First-principles data

According to DFT (r2SCAN), La3O3Cl (R-3) has a magnetic moment of 0.0 μB per atom. At the DFT (r2SCAN) level, the LaIr5/c-BN(001) metal-semiconductor junction shows an interface energy of 3.57 J/m². At the hybrid DFT (HSE06) level, Cs2PbSb2 (Ibam) shows a volume of 50 Å³ per atom. According to DFT (PBEsol), FePtPdNi (Pmm2) ((100)-plane biaxial strain: -2.4%) has a lattice constant a of 3.872 Å, a lattice constant b of 3.683 Å, a lattice constant c of 10.77 Å, a density of 13.49 g/cm³, a mean distance to the nearest neighbour of 2.539 Å and a shortest distance from Ni to its first shell of neighbours of 2.485 Å. At the MACE-MPA-0 (machine-learned potential) level, PbCd2SeTe2 (I4/mmm) (remark: without LO-TO splitting) shows a highest zone-center phonon of 103 cm⁻¹. At the DFT (PBEsol) level, V6Mo3Mn2Cr (Cmmm) shows a mean distance from Mn to its 8 nearest neighbours of 2.516 Å. At the DFT (r2SCAN) level, Ba2CuWO6 (I4/mmm) shows an elastic constant (C11) of 287 GPa, an elastic constant (C12) of 90.5 GPa, an elastic constant (C13) of 87.0 GPa, an elastic constant (C33) of 135 GPa, an elastic constant (C44) of 65.9 GPa and an elastic constant (C66) of 55.1 GPa. At the hybrid DFT (HSE06) level, Cs4B6Sb11 (R3) shows a theoretical least direct gap of 1.15 eV, a density of 4.28 g/cm³ and an energy above competing phases of 50 meV/atom. At the DFT (r2SCAN) level, YbSi3 (I4/mmm) shows an interband ε2 (3 eV) of 22 and an interband ε2 (5 eV) of 9.3. At the HSE06 with spin–orbit coupling level, mobile electrons in CsSb(PO4)2 (P-3) shows a Seebeck coefficient at 300 K (doping 1e+18 per cm³) of -501 μV/K, a Seebeck coefficient at 300 K (doping 1e+19 per cm³) of -306 μV/K, a Seebeck coefficient at 300 K (doping 1e+20 per cm³) of -133 μV/K and a Seebeck coefficient at 300 K (doping 1e+21 per cm³) of -26 μV/K. According to DFT (PBEsol), Pd2InPb3 (Fmm2) has a formation energy of -0.3 eV per atom. According to r²SCAN+rVV10, Cs2TlInI4 (P2/m) has an electrons per atom (filled shells, Cs 5p) of 6.0, a band centre from the valence band top (filled shells, Cs 5p) of -7.99 eV, an electrons per atom (filled shells, Tl 6s) of 2.0, a band centre from the valence band top (filled shells, Tl 6s) of -4.19 eV, an electrons per atom (filled shells, Tl 6p) of 0.9 and an electrons per atom (filled shells, In 5s) of 2.0. According to DFT (r2SCAN), BaSrAu2Ga2 (P-3m1) has a field gradient Vzz (Ba) of -10.0 ×10²¹ V/m², a field gradient's asymmetry (Ba) of 0.00, a quadrupole coupling size (Ba) of 57.2 MHz, a highest NQR line (Ba) of 28.6 MHz, a field gradient Vzz (Sr) of -2.12 ×10²¹ V/m² and a field gradient's asymmetry (Sr) of 0.00. According to HSE12, Zr3CP (Cmcm) has a volume of 16 Å³ per atom. According to DFT (r2SCAN), the ZrRuSi/GaN(10-10) metal-semiconductor junction has an interface energy of 1.35 J/m². At the DFT (r2SCAN) level, Y4Ni2InSi4 (C2/m) shows a shear modulus of 68.2 GPa, a Young's modulus of 167 GPa, a Poisson ratio of 0.22, a density of 5.55 g/cm³, a hydrostatic bulk modulus of 100 GPa and a universal anisotropy index of 0.31. At the DFT (PBEsol) level, ScRhCuMg (F-43m) shows a lowest optical phonon at the zone centre (negative if imaginary) of 116.3 cm⁻¹ and an electrons' mean free path at 300 K of 5.876 nm. At the hybrid DFT (HSE06) level, CsAlTe2 (Ama2) shows a formation energy of -1.0 eV per atom. According to DFT (r2SCAN), the (110) face of Gd3AlO6 (Cmc21) (O termination above Gd, O and Al) has a moment within spheres of topmost atoms (Gd) of 6.77 μB. At the MACE-MPA-0 (machine-learned potential) level, MnFe3Co3Pt (Pmm2) ((1+1) SL) shows a bulk modulus of 174 GPa. At the DFT (r2SCAN) level, W10GeSi5 (I422) shows a reflectance (450 nm) of 51 %, a reflectance (550 nm) of 51 %, a reflectance (633 nm) of 57 % and a reflectance (650 nm) of 57 %. According to MACE-MPA-0 (machine-learned potential), BaEuZn4Si3Ge (Amm2) ((1+1) SL) has a volume of 20 Å³ per atom. According to r²SCAN+U shifted to the HSE06 gap, AcCdCr2O8 (I-4m2) has a refractive index at 589 nm (across c) of 1.82 and a refractive index at 589 nm (along c) of 3.32. According to DFT (r2SCAN), TaNi4Al5 (P4/mmm) has a states at the Fermi level of 0.36 per eV per atom. At the r²SCAN with HSE06 band edges level, Cu on Ag's site in Ag2CuAsO4 (P1) (site 1a at 0 0 0, in the growth that favours it most) shows a formation energy with Fermi level at valence band top (charge 0) of 0.76 eV. At the r²SCAN+U+rVV10 level, FeTe2O5Br (P21/c) shows a magnetic moment of 0.0 μB per atom. According to DFT (r2SCAN), LaFe2AsN (Cmcm) has a mean Bader basin volume (La) of 19.2 Å³, a mean Bader basin volume (Fe) of 12.2 Å³, a mean Bader basin volume (As) of 20.4 Å³ and a mean Bader basin volume (N) of 13.4 Å³. According to DFT (r2SCAN), Na2CaGeO4 (Pmn21) has a density of 3.12 g/cm³, an energy above competing phases of 33 meV/atom and a cohesive energy of 4.68 eV/atom. At the r²SCAN with HSE06 band edges level, V_P in defect zinc blende Si3P4 shows a transition level above valence band (+1/0) of 0.41 eV, a transition level below conduction band (+1/0) of 0.60 eV, a transition level above valence band (0/-1) of 0.72 eV and a transition level below conduction band (0/-1) of 0.29 eV. At the DFT (r2SCAN) level, the (001) face of BaPdIn2 (Cmcm) (In termination above BaPd) shows a work function of 3.8 eV. According to hybrid DFT (HSE06), the (001) face of AgIn3P2Se2 (P-4m2) (a half-occupied layer of Ag termination above Se, from the bulk band edges) has a surface electron affinity of 4.6 eV. At the DFT (r2SCAN) level, Sr2Ag3Ge (Pmm2) shows a bulk modulus of 44 GPa.